DFT results

According to PET-OMAD-S (machine-learned potential), As2Be in C2/c, No. 15 has a volume of the conventional unit cell of 897.9 Å³ and a number of atoms in the cell of 48. At the DFT-PBE level, I2LuSTl in Pnma, No. 62 shows a cell volume V of 714.6 Å³, a number of formula units Z of 4 and a volume per atom of 35.73 Å³. At the DFT (LDA) level, hexagonal close-packed rhodium metal shows a unit cell volume of 26.54 Å³ and a number of atoms in the cell of 2. At the DFT-HSE06 level, Cd2InLiSe4 in I-42m, No. 121 shows a unit cell volume of 443.2 Å³ and a number of formula units Z of 2. According to MS-B86bl, antimony(III) oxide (Sb2O3) in P63mc, No. 186 has a unit-cell volume (Z = 4) of 280.0 Å³. At the rev-vdW-DF2 level, SnGePb8 in R3m shows a cell volume V (hexagonal axes) of 1218 Å³ and a number of atoms in the cell of 30. At the DFT-r2SCAN level, MoRh7 in P-6m2, No. 187 shows a cell volume (Z = 3) of 333.6 Å³. According to PBEsol+U, cubic perovskite lanthanum ferrite has a unit cell volume (Z = 1) of 60.02 Å³ and a volume per atom of 12.00 Å³. According to optB88-vdW, AuFe4Ti5 in P4/mmm, No. 123 has a unit cell volume (10 atoms) of 137.2 Å³. At the DFT-r2SCAN level, ZnSc3Ru2 in P4/mmm shows a unit cell volume (Z = 1) of 102.5 Å³. According to DFT-PBEsol, BiLu2O6P in R3m, No. 160 (remark: doubtful: two programs disagree under PBEsol) has a unit cell volume (hexagonal axes, Z = 3) of 491.5 Å³. At the DFT-r2SCAN level, CaV3Sb4 in Fmmm shows a unit cell volume (64 atoms) of 1380 Å³. According to DFT-r2SCAN, LiRuSnTh in F-43m, No. 216 has a volume of the conventional unit cell (16 atoms) of 316.3 Å³ and a volume per atom of 19.77 Å³. According to DFT-r2SCAN, Li3Se6Sn2U in C2/m, No. 12 has a unit cell volume (Z = 2) of 582.0 Å³. At the DFT-r2SCAN level, ordered PbSe0.25S0.75 in Pm-3m, No. 221 shows a cell volume V of 219.6 Å³ and a number of atoms in the cell of 8. According to PET-OMat-S (machine-learned potential), As3Sn4 in R-3m, No. 166 has a volume of the unit cell (hexagonal axes, Z = 3) of 551.4 Å³ and a volume per atom of 26.26 Å³. According to DFT-r2SCAN, BeMg2Te4Zn in I-42m, No. 121 has a unit cell volume (16 atoms) of 471.0 Å³. According to DFT-r2SCAN, Br2Fe2S in Fmm2, No. 42 has a unit-cell volume (60 atoms) of 1303 Å³. According to DFT-PBEsol, Cd5Hg2S7 in R3m, No. 160 has a unit cell volume (hexagonal axes, 42 atoms) of 1051 Å³. According to r²SCAN+rVV10, BiNa2PRb4 in P-6m2, No. 187 has a unit cell volume (Z = 1) of 301.5 Å³ and a volume per atom of 37.69 Å³. According to r²SCAN+SOC, GaMgY3Zn in Cm, No. 8 has a cell volume of 287.2 Å³ and a number of atoms in the cell of 12. At the DFT-r2SCAN level, InAu7O4 in C2/m shows a unit cell volume (24 atoms) of 445.8 Å³ and a volume per atom of 18.57 Å³. According to PBE0, wurtzite zinc sulphide has a conventional cell volume of 79.62 Å³ and a number of atoms in the cell of 4. According to AM05, Al3Ga2RuSc3 in P-62m, No. 189 has a unit cell volume (9 atoms) of 155.5 Å³.